Calculated properties

Calculations on Ge on Si's site next to Ge on Si's site in alpha-quartz SiO2 (space group P3221) with hybrid DFT (HSE06) yield an E_bind (isolated defects minus complex) for (Ge_Si-Ge_Si)^0 from Ge_Si^0 + Ge_Si^0 of 0.01 eV. Calculations on the N_C–B_C center in beta-CSi with DFT (r2SCAN) yield an E_bind (isolated defects minus complex) for (B_C-N_C)^+ from B_C^0 + N_C^+ of 0.14 eV and an E_bind (isolated defects minus complex) for (B_C-N_C)^0 from B_C^- + N_C^+ of 0.50 eV.